{"compound": "RhIr3Ge4", "space_group": "Pm", "method": "DFT (r2SCAN)", "elastic constant C11 [GPa]": 378, "elastic constant C12 [GPa]": 154, "elastic constant C13 [GPa]": 133, "elastic constant C22 [GPa]": 175, "elastic constant C23 [GPa]": 154, "elastic constant C33 [GPa]": 267}
{"compound": "NdSbSe", "space_group": "Pnma, no. 62", "method": "DFT (r2SCAN)", "remark": "4f moments left out", "magnetic moment [Bohr magnetons per atom]": 0.00}
{"compound": "ZrAuInGa", "space_group": "Pmmm, no. 47", "method": "DFT (r2SCAN)", "V/N [Å³/atom]": 19.1}
{"compound": "EuGe3I8", "space_group": "P3m1", "method": "r²SCAN+rVV10", "opposite-spin valence band edge below the VBM [eV]": 1.89, "spin splitting between the conduction band edges [eV]": 0.00}
{"compound": "RbEu3F10", "space_group": "Fm-3m, no. 225", "method": "DFT (r2SCAN)", "B/G ratio": 2.16, "longitudinal acoustic velocity [km/s]": 4.92, "transverse speed of sound [km/s]": 2.63, "vm [km/s]": 2.94, "Debye characteristic temperature [K]": 356, "minimum lattice thermal conductivity κ_min [W/(m·K)]": 0.94}
{"compound": "BaTc2F11", "space_group": "I4/mcm, no. 140", "method": "DFT (r2SCAN)", "Ba-site Vzz [×10²¹ V/m²]": 3.87, "(Vxx − Vyy)/Vzz at the Ba site": 0.06, "magnitude of the Ba quadrupole coupling constant [MHz]": 22.1, "highest zero-field quadrupole resonance frequency of the Ba nuclei [MHz]": 11.0, "Tc-site Vzz [×10²¹ V/m²]": -12.2, "(Vxx − Vyy)/Vzz at the Tc site": 0.76}
{"compound": "HfZrB", "space_group": "P2/m, no. 10", "system": "(1,1) superlattice", "method": "WC", "DOS within ~0.4 eV of EF [states/eV per atom]": 0.632}
{"compound": "Na3ErCl6", "space_group": "P21/c, no. 14", "method": "r²SCAN+rVV10", "shortest Er–Cl distance [Å]": 2.59, "shortest Na–Cl distance [Å]": 2.69}